Computed values

| compound | space group | case | functional | remark | result |
|---|---|---|---|---|---|
| MgSeO3 | Pnma | Cu on Mg's site, in the growth that favours it most | r²SCAN with HSE06 band edges | - | formation energy in the -1 charge state with the Fermi level at the valence band maximum 3.30 eV; formation energy in the -3 charge state with the Fermi level at the valence band maximum 15.24 eV |
| LiS8 | C2 | - | AM05 | - | volume 21.8 Å³/atom |
| IrP2 | P21/c | - | r²SCAN+rVV10 | - | net magnetic moment μ 0.00 μ_B/atom |
| Sr2BN2Cl | #62 | evaluated at temperature T = 300 K | r2SCAN meta-GGA | - | median speed of heat-carrying phonons along the highest-κ direction 1.6 km s⁻¹; median lifetime of the phonons responsible for heat conduction along the easiest heat-flow direction 6.2 ps |
| TmNi4Cd | F-43m | (100) surface, ending in half a plane of Cd over 2 Ni | r2SCAN meta-GGA | - | work function 4.36 eV |
| ordered InP0.5As0.5 | #12 | - | PET-OMAD-S (machine-learned potential) | - | Voigt–Reuss–Hill shear modulus 23.19 GPa; VRH-averaged elastic modulus E 60.69 GPa; Poisson's ratio (Voigt–Reuss–Hill average) 0.309; HV (empirical estimate) 3.501 GPa; vL (polycrystal) 4.029 km s⁻¹; isotropic aggregate VS 2.120 km s⁻¹ |
| Zn5Si | #189 | - | HISS+SOC | - | calculated band-gap energy 0.00 eV |
| a-B0.8Al0.2O1.5/GaN interface | - | - | r2SCAN meta-GGA | a learned potential made the glass | mass density of the insulator 1.843 g/cm³; ion-clamped dielectric constant of the insulator 2.093 |